Compound  Space group  Functional  Remark  Result
MnO  Pmn21  r2SCAN meta-GGA  -  unit cell volume 264.6 Å³; number of atoms in the cell 20; volume per atom 13.23 Å³
In₅N₂As₃  Imm2, orthorhombic  PET-MAD-S 1.6 (machine-learned potential)  -  unit cell volume 448.6 Å³; number of atoms in the cell 20
DyVO3  Pnma  r²SCAN+U  -  unit-cell volume 223.6 Å³; number of atoms in the cell 20; volume per atom 11.18 Å³
Hg2Zn3Se5  Imm2  r²SCAN+rVV10  -  unit cell volume 495.8 Å³; number of atoms in the cell 20
WMn  R-3m  DFT (PBE)  not the ground state  cell volume (hexagonal axes, Z = 3) 85.11 Å³
La₂Mg₃O₆  R3m, rhombohedral  DFT-LDA  -  unit cell volume (hexagonal axes, Z = 3) 495.0 Å³; volume per atom 15.00 Å³
AlInS₃  R3̄, rhombohedral  WC  -  volume of the unit cell (hexagonal axes, Z = 6) 592.6 Å³
Bi₄S₃SeTe₂  R3m, rhombohedral  r²SCAN+D3(BJ)  -  cell volume V (hexagonal axes) 877.4 Å³; number of formula units Z 3; volume per atom 29.25 Å³
Zn3GeO5  Pca21  r2SCAN meta-GGA  -  unit cell volume (72 atoms) 902.2 Å³
CoIrRuNb  Pmmm, orthorhombic  vdW-DF-C09  -  unit cell volume 54.51 Å³; number of formula units Z 1; volume per atom 13.63 Å³
PbSn₂In₃Li₂  Pmmm, orthorhombic  PET-MAD-S 1.6 (machine-learned potential)  -  conventional cell volume 194.0 Å³; number of formula units Z 1
HgCdSSe  P3m1, trigonal  DFT-LDA  -  unit cell volume 103.7 Å³; number of formula units Z 1
NiAs-type CrSb  -  r2SCAN meta-GGA  -  volume of the unit cell 83.52 Å³; number of formula units Z 2
Cd₃MgS₄  P4̄m2, tetragonal  r2SCAN meta-GGA  -  volume of the conventional unit cell 197.9 Å³; number of formula units Z 1
CsLuF4  P63/mmc  HSE06 hybrid DFT  -  cell volume V (12 atoms) 216.4 Å³; volume per atom 18.03 Å³
Mg₅GdSr₅NaO₁₂  P2₁/m, monoclinic  r2SCAN meta-GGA  -  cell volume V 635.5 Å³; number of formula units Z 2